Simulation summary

PbHgSi2P4 [I-4] was studied in PET-OMat-S (machine-learned potential) (remark: doubtful: it relaxed to a cell whose proportions differ from the given one's by over 8%), where its unit cell volume (16 atoms) equals 370.3 Å³.
Within r2SCAN+U+rVV10, KTi2Cl6 [C2/m] is found to have a unit cell volume (18 atoms) of 484.7 Å³.
Within DFT (r2SCAN), Ag3RuI2F6 [C2/m] is found to have a unit cell volume of 488.2 Å³ and a number of formula units Z of 2.
Within DFT (r2SCAN), NbCuBe [Imma] is found to have a unit cell volume of 150.8 Å³, a number of formula units Z of 4 and a volume per atom of 12.57 Å³.
SrBiSbO6 [P312] was studied in BLYP+D4, where its unit cell volume (9 atoms) equals 139.0 Å³.
Na3LiAgCl3Br2 [Imm2] was studied in DFT-PBEsol, where its unit cell volume (Z = 2) equals 438.3 Å³.
NaZnSH [R-3m] was studied in optB88-vdW, where its unit cell volume (hexagonal axes, Z = 6) equals 400.9 Å³.
Nb4Cu3 [P6/mmm] was studied in SCAN+rVV10 (remark: doubtful: the cell isn't fully relaxed), where its unit cell volume equals 104.4 Å³ and its number of formula units Z equals 1.
Ga2AlPSb2 [I-4m2] was studied in DFT (r2SCAN), where its unit cell volume equals 312.2 Å³ and its number of atoms in the cell equals 12.
Within r2SCAN+U+rVV10, TlCrO3 [Pnma] is found to have a unit cell volume (Z = 4) of 219.8 Å³ and a volume per atom of 10.99 Å³.
Ga2Sn [P63/mmc] was studied in DFT (r2SCAN), where its unit cell volume equals 253.0 Å³, its number of atoms in the cell equals 12 and its volume per atom equals 21.08 Å³.
TiS2 [P63/mmc] was studied in r2SCAN+rVV10, where its unit cell volume equals 117.5 Å³ and its number of atoms in the cell equals 6.
K2ZnPu3O12 [P-1] was studied in r2SCAN+U, where its unit cell volume (18 atoms) equals 308.7 Å³.
InBN2 [Pmm2] was studied in rev-vdW-DF2, where its unit cell volume (Z = 4) equals 217.7 Å³.
Within DFT-PBEsol, InGa3P2Sb2 [C2] is found to have a unit cell volume of 403.3 Å³ and a number of formula units Z of 2.
Hg2Al3GaSe4 [Cm] was studied in DFT-PBEsol (remark: doubtful), where its unit cell volume equals 531.1 Å³ and its number of atoms in the cell equals 20.
Within DFT (r2SCAN), Yb4Rh7As6 [Im-3m] is found to have a unit cell volume of 576.6 Å³ and a number of formula units Z of 2.
Within r2SCAN+rVV10, Y5GaTe4 [P-1] is found to have a unit cell volume (Z = 2) of 570.4 Å³.
Within DFT (r2SCAN), Ga3Al2N3Sb2 [R3m] is found to have a unit cell volume (hexagonal axes, 30 atoms) of 518.4 Å³.
Within r2SCAN+U, Mg3FeAl8Si10O36 [C2] is found to have a unit cell volume (116 atoms) of 1564 Å³.
Within Stillinger-Weber (force field), Hg2SSe [P3m1] is found to have a unit cell volume (4 atoms) of 106.3 Å³.
Within DFT (r2SCAN), Mg3Pd [P63/mmc] is found to have a unit cell volume (Z = 2) of 155.0 Å³.
KNaLa2V2O8 [P4mm] was studied in DFT (r2SCAN), where its unit cell volume equals 188.3 Å³ and its number of atoms in the cell equals 14.
cubic aluminum arsenide was studied in DFT-PBE, where its unit cell volume equals 188.4 Å³, its number of formula units Z equals 4 and its volume per atom equals 23.54 Å³.